[r²SCAN+rVV10] Sr4PtAsO (I4mm): heat of formation = -1.57 eV per atom
[r²SCAN+rVV10] Pd5TlTe (palladium thallium telluride) (P4/mmm): heat of formation = -0.20 eV per atom
[r²SCAN+rVV10] Sr8SbAs5 (I-4): heat of formation = -1.30 eV per atom
[r²SCAN] SrHf2O5 (strontium hafnium oxide) (Cmmm): heat of formation = -3.60 eV per atom
[r²SCAN] intermetallic CaZn4 (Cmcm): heat of formation = -0.25 eV per atom
[r²SCAN] Co3GaGe2 (cobalt gallium germanide) (P6/mmm): heat of formation = -0.12 eV per atom
[DFT-LDA] HfZrGe (P4/nmm): heat of formation = -0.66 eV per atom
[r²SCAN] RuIr2Te6 (ruthenium iridium telluride) (C2/m): heat of formation = -0.35 eV per atom
[PBEsol+SOC] intermetallic SrPt2ZnMg (I-4m2) (remark: doubtful: it includes the strain energy of another functional's geometry): heat of formation = -0.64 eV per atom
[r²SCAN] intermetallic Co5Ir2 (C2/m) (remark: doubtful: it includes the strain energy of another functional's geometry): heat of formation = 0.06 eV per atom
[r²SCAN] intermetallic Fe2Ga3 (P-3m1): heat of formation = -0.10 eV per atom
[r²SCAN] Y4Zn2S (C2/m): heat of formation = -0.86 eV per atom
[r²SCAN+rVV10] SiSb4 (P2/c): heat of formation = 0.04 eV per atom
[r²SCAN+SOC] intermetallic Ba4Mg3Cd (Im-3m): heat of formation = -0.12 eV per atom
[r²SCAN] Sc5MgCu6 (Immm): heat of formation = -0.24 eV per atom
[GGA-PBEsol] Ga3BAsSb2P (Pm): heat of formation = -0.02 eV per atom
[r²SCAN] intermetallic Ti8Mo2CoNi (I4/mmm): heat of formation = -0.11 eV per atom
[r²SCAN] VSi23O48 (P1): heat of formation = -2.97 eV per atom
[revTPSS] intermetallic MnGa4 (Im-3m): heat of formation = -0.18 eV per atom
[r²SCAN+rVV10] C10H10Fe2O6Se2Sn (P-1): heat of formation = -0.35 eV per atom
[r²SCAN] Ga4Al2Bi (C2/m): heat of formation = 0.16 eV per atom
[r²SCAN] Sc2TiO5 (scandium titanium oxide) (Cmc2_1): heat of formation = -3.66 eV per atom
[GGA-PBEsol] ScTiPt (P-62m): heat of formation = -0.85 eV per atom
[r²SCAN+rVV10] C10H11CrNO2 (P2_1/m): heat of formation = -0.14 eV per atom